Calculations on CaHfSiO5 (space group C2/c) with r2SCAN yield an electron density of states mass of 0.94 m_e, an effective density of conduction states at 300 K of 2.3e+19 per cm³, a distance to the next conduction band of 0.12 eV, a hole mass of 1.6 m_e, a hole density of states mass of 9.9 m_e and an effective density of valence states at 300 K of 7.8e+20 per cm³. Calculations on RbPt2O3 (space group R-3m) with r2SCAN yield an electron density of states mass of 5.6 m_e, an effective density of conduction states at 300 K of 3.4e+20 per cm³, a distance to the next conduction band of 0.13 eV, a hole mass of 1.9 m_e, a hole density of states mass of 4.9 m_e and an effective density of valence states at 300 K of 2.7e+20 per cm³.